DFT results

intermetallic La8Ir5Cu (space group I-4) was studied in r2SCAN meta-GGA, where its Fermi-level DOS projected onto La 5d orbitals (per eV per La atom) equals 0.23, its Fermi-level DOS projected onto La 4f orbitals (per eV per La atom) equals 0.028, its Fermi-level DOS projected onto Ir 5d orbitals (per eV per Ir atom) equals 0.070 and its Fermi-level DOS projected onto Cu 3d orbitals (per eV per Cu atom) equals 0.022. Y5ScS6 (space group C2/m) was studied in r2SCAN meta-GGA, where its Fermi-level DOS projected onto Y 4d orbitals (per eV per Y atom) equals 0.70, its Fermi-level DOS projected onto Sc 3d orbitals (per eV per Sc atom) equals 1.09 and its Fermi-level DOS projected onto S 3p orbitals (per eV per S atom) equals 0.076. SrBi2Cu2O4Te2 (space group I4/mmm) was studied in r²SCAN+rVV10, where its Fermi-level DOS projected onto Sr 4d orbitals (per eV per Sr atom) equals 0.039, its Fermi-level DOS projected onto Bi 6s orbitals (per eV per Bi atom) equals 0.062, its Fermi-level DOS projected onto Bi 6p orbitals (per eV per Bi atom) equals 0.031, its Fermi-level DOS projected onto Cu 3d orbitals (per eV per Cu atom) equals 0.23, its Fermi-level DOS projected onto O 2p orbitals (per eV per O atom) equals 0.42 and its Fermi-level DOS projected onto Te 5s orbitals (per eV per Te atom) equals 0.006. Within r2SCAN meta-GGA, Cu12ZnGe3 (space group P4/mmm) is found to have a Fermi-level DOS projected onto Cu 3d orbitals (per eV per Cu atom) of 0.11, a Fermi-level DOS projected onto Zn 3d orbitals (per eV per Zn atom) of 0.008, a Fermi-level DOS projected onto Ge 4s orbitals (per eV per Ge atom) of 0.085 and a Fermi-level DOS projected onto Ge 4p orbitals (per eV per Ge atom) of 0.51. Within r2SCAN meta-GGA, A15 V3Al is found to have a Fermi-level DOS projected onto V 3d orbitals (per eV per V atom) of 1.01 and a Fermi-level DOS projected onto Al 3p orbitals (per eV per Al atom) of 0.26. intermetallic La3Pd2Al4 (space group C2/m) was studied in r2SCAN meta-GGA, where its Fermi-level DOS projected onto La 5d orbitals (per eV per La atom) equals 0.95, its Fermi-level DOS projected onto La 4f orbitals (per eV per La atom) equals 0.093, its Fermi-level DOS projected onto Pd 4d orbitals (per eV per Pd atom) equals 0.24 and its Fermi-level DOS projected onto Al 3p orbitals (per eV per Al atom) equals 0.54. Within r2SCAN meta-GGA, Y2Cr2C3 (space group C2/m) is found to have a Fermi-level DOS projected onto Y 4d orbitals (per eV per Y atom) of 0.32, a Fermi-level DOS projected onto Cr 3d orbitals (per eV per Cr atom) of 0.92 and a Fermi-level DOS projected onto C 2p orbitals (per eV per C atom) of 0.083. Within r²SCAN+rVV10, Cu2NbSe4 (space group P-42m) is found to have a Fermi-level DOS projected onto Cu 3d orbitals (per eV per Cu atom) of 0.49, a Fermi-level DOS projected onto Nb 4d orbitals (per eV per Nb atom) of 0.14 and a Fermi-level DOS projected onto Se 4p orbitals (per eV per Se atom) of 0.74. Within r2SCAN meta-GGA, K2ScTe3O12 (space group R-3m) is found to have a Fermi-level DOS projected onto Sc 3d orbitals (per eV per Sc atom) of 0.047, a Fermi-level DOS projected onto Te 5s orbitals (per eV per Te atom) of 0.001, a Fermi-level DOS projected onto Te 5p orbitals (per eV per Te atom) of 0.008 and a Fermi-level DOS projected onto O 2p orbitals (per eV per O atom) of 0.43. Within r2SCAN meta-GGA, intermetallic Sr2Ni2Ir (space group C2/c) is found to have a Fermi-level DOS projected onto Sr 4d orbitals (per eV per Sr atom) of 0.21, a Fermi-level DOS projected onto Ni 3d orbitals (per eV per Ni atom) of 0.54 and a Fermi-level DOS projected onto Ir 5d orbitals (per eV per Ir atom) of 0.62. Within r2SCAN meta-GGA, intermetallic PdGa2Sn (space group P21/m) is found to have a Fermi-level DOS projected onto Pd 4d orbitals (per eV per Pd atom) of 0.18, a Fermi-level DOS projected onto Ga 4s orbitals (per eV per Ga atom) of 0.098, a Fermi-level DOS projected onto Ga 4p orbitals (per eV per Ga atom) of 0.26, a Fermi-level DOS projected onto Sn 5s orbitals (per eV per Sn atom) of 0.10 and a Fermi-level DOS projected onto Sn 5p orbitals (per eV per Sn atom) of 0.34. barium gold gallium silicide (Ba2Au6GaSi) (space group Fm-3m) was studied in r2SCAN meta-GGA, where its Fermi-level DOS projected onto Ba 5d orbitals (per eV per Ba atom) equals 0.36, its Fermi-level DOS projected onto Au 5d orbitals (per eV per Au atom) equals 0.028, its Fermi-level DOS projected onto Ga 4s orbitals (per eV per Ga atom) equals 0.055, its Fermi-level DOS projected onto Ga 4p orbitals (per eV per Ga atom) equals 0.19 and its Fermi-level DOS projected onto Si 3p orbitals (per eV per Si atom) equals 0.16.